DFT results

Within r²SCAN, the MgGa2SnN4(1 1 0) surface [I-42m] (outermost layer Ga2N2, subsurface MgSnN2, from the bulk band edges) is found to have an E_vac − E_VBM of 6.4 eV. The (011) surface of Ca3Al2N4 [P212121] was studied in r²SCAN, where its E_vac − E_VBM equals 3.0 eV. Within r2SCAN+rVV10, the (110) surface of C13H9MnNO5 [Imma] (ending in H (out of C2H3) over O, H, C (out of 3 C), 2 C (out of C2H3) and C, from the bulk band edges) is found to have an E_vac − E_VBM of 5.0 eV. Within r2SCAN+rVV10, the KBrF4(1 0 0) surface [I4/mcm] is found to have an E_vac − E_VBM of 7.5 eV. Within r²SCAN, the Ba2LaFe3O9(10-11) surface [P-3m1] (outermost layer Ba, subsurface O, from the bulk band edges) is found to have an E_vac − E_VBM of 4.3 eV. the CrMoO4F(1 0 1) surface [P4/nmm] (outermost layer half a layer of O, subsurface half a layer of F, half a layer of O and Mo, from the bulk band edges) was studied in HSE, where its E_vac − E_VBM equals 9.4 eV. the Heusler Fe2CrSi(1 0 0) surface (outermost layer CrSi, subsurface 2 Fe, from the bulk band edges) was studied in r²SCAN, where its E_vac − E_VBM equals 3.8 eV. Within GGA-PBEsol, the Li2AgAsS4(1 0 0) surface [I-42m] (d_slab = 11.1 Å) is found to have an E_vac − E_VBM of 5.7 eV. Within HSE, the HgGa2Se2(0 1 0) surface [C2/m] (d_slab = 7.5 Å) is found to have an E_vac − E_VBM of 4.7 eV. Within r2SCAN+U, the YCo3O6(1 3 1) surface [C2/m] (outermost layer 3 O, subsurface YCo3, from the bulk band edges) is found to have an E_vac − E_VBM of 5.8 eV. Within r²SCAN, the marcasite-type RuP2(0 1 0) surface (outermost layer P, subsurface Ru, from the bulk band edges) is found to have an E_vac − E_VBM of 5.9 eV. A 2D form of Zr2Sn3Se10 [C2/m] (N = 2 layers) was studied in HSE06+D3, where its E_vac − E_VBM equals 6.4 eV. Within r²SCAN, the SiTe(0 1 0) surface [Cmc2_1] is found to have an E_vac − E_VBM of 4.7 eV. Within r2SCAN+D3(BJ)-ATM, the MgCdSeTe(11-20) surface [R3m] (d_slab = 8.8 Å) is found to have an E_vac − E_VBM of 5.9 eV. The (100) surface of rock-salt SrSe [Fm-3m] was studied in r2SCAN+rVV10, where its E_vac − E_VBM equals 4.8 eV. A 2D form of SnS2 was studied in HSE06@PBE, where its E_vac − E_VBM equals 7.4 eV. Within HSE, the (101) surface of Ca2PtRhO6 [C2/m] (ending in 2 O over O, from the bulk band edges) is found to have an E_vac − E_VBM of 6.7 eV. The (211) surface of Tb3Cu3Sb4 [I-43d] (ending in Cu over Sb, from the bulk band edges) was studied in HSE (remark: 4f levels left out), where its E_vac − E_VBM equals 5.2 eV. the Sr5Al2As6(0 1 0) surface [Pbam] (outermost layer half a layer of Sr, subsurface Sr and As, from the bulk band edges) was studied in r2SCAN+rVV10, where its E_vac − E_VBM equals 2.5 eV. the Co2P3O10(0 1 -1) surface [P-1] (outermost layer O, subsurface Co2O3, from the bulk band edges) was studied in r2SCAN+U, where its E_vac − E_VBM equals 7.0 eV. The (10-1) surface of Cs6GaSb3 [P21/m] (ending in Cs over Cs and Ga, from the bulk band edges) was studied in HSE, where its E_vac − E_VBM equals 2.5 eV. The (110) surface of Ag2Al2TeS3 [C2] (ending in S over Al, from the bulk band edges) was studied in r²SCAN, where its E_vac − E_VBM equals 6.1 eV. the BaAgAsS3(0 0 1) surface [C2/m] (outermost layer Ba, subsurface AsS2, from the bulk band edges) was studied in r2SCAN+rVV10, where its E_vac − E_VBM equals 4.5 eV. The (10-17) surface of SrCaTe2 [R-3m] (ending in half a plane of Ca over Te, from the bulk band edges) was studied in HSE, where its E_vac − E_VBM equals 4.7 eV. the BiScO3(1 1 1) surface [C2/c] was studied in r²SCAN, where its E_vac − E_VBM equals 5.5 eV. Within r²SCAN, the LiYbO2(1 0 1) surface [I4_1/amd] (outermost layer Li2O2, subsurface Yb2O, from the bulk band edges) is found to have an E_vac − E_VBM of 4.8 eV. Within HSE, the (110) surface of MgNi2O4 [I41/a] (ending in half a plane of Mg over O, from the bulk band edges) is found to have an E_vac − E_VBM of 6.2 eV. Within r²SCAN, the SrGeO3(1 0 0) surface [P2_1/c] (outermost layer O, subsurface Sr, from the bulk band edges) is found to have an E_vac − E_VBM of 5.2 eV.